Simulation summary

1. SnP2O6F2 (P-3): r2SCAN+rVV10 self-trapping energy E_ST of a hole 0.95 eV, STH level depth 2.57 eV, depth of the self-trapped hole level on O 2.57 eV
2. Mg2InSbN4 (Pmn21): r²SCAN (remark: no self-trapped carrier was found) self-trapping energy E_ST of a hole 0.00 eV
3. AgCO2N3 (Pbcm): r²SCAN (remark: no self-trapped carrier was found) self-trapping energy E_ST of a hole 0.00 eV
4. Ga2Ge2O7 (C2/c): r²SCAN self-trapping energy E_ST of a hole 1.02 eV, STH level depth 2.58 eV
5. zinc hexafluorostannate (ZnSnF6) (R-3): r²SCAN self-trapping energy E_ST of a hole 1.14 eV